HSE06 gives a vacancy–Ag defect pair (V_Cd–Ag_Cd) in zinc-blende cadmium telluride (space group No. 216) (remark: Ag_Cd–v_Cd(-3) is lower with its parts further apart; Ag_Cd–v_Cd can rearrange into a lower defect) a binding energy (positive if they attract) (Fermi level at the conduction band's bottom) of -0.64 eV.
r2SCAN+rVV10 predicts that Cu2SnSiTe4 (space group Fmm2) has a nearest neighbours (Si–Te) of 2.50 Å, a nearest neighbours (Cu–Te) of 2.56 Å and a nearest neighbours (Sn–Te) of 2.98 Å.